Calculated properties

We ran r²SCAN+rVV10 on LuTaO₄(111̄) with a tetragonal ZrO₂(101) overlayer and found that its interfacial work of separation is 2.47 J/m², its closest atomic contact across the interface is 1.97 angstrom and its potential step due to the interface dipole is 0.183 eV. When Pm-3m FeCo(110) on I-43d Bi4Si3O12(110) is calculated with r²SCAN+rVV10 (remark: this method failed a lab check: work of separation), the interfacial work of separation is 1.39 J/m².